Simulation summary

| crystal | space group | method | result |
|---|---|---|---|
| GdGe26Si26Bi | R3m | r²SCAN | volume of the unit cell (hexagonal axes, 162 atoms) 3532 Å³; volume per atom 21.80 Å³ |
| Ba2LaSbO6 | R-3 | PBEsol | volume of the unit cell (hexagonal axes, 30 atoms) 477.0 Å³; volume per atom 15.90 Å³ |
| Ge2ZrTiO6 | Pm | MS1 | volume of the unit cell 135.4 Å³; number of formula units Z 1 |
| K | Im-3m | PET-MAD-S 1.6 (machine-learned potential) | volume of the unit cell 150.8 Å³; number of atoms in the cell 2 |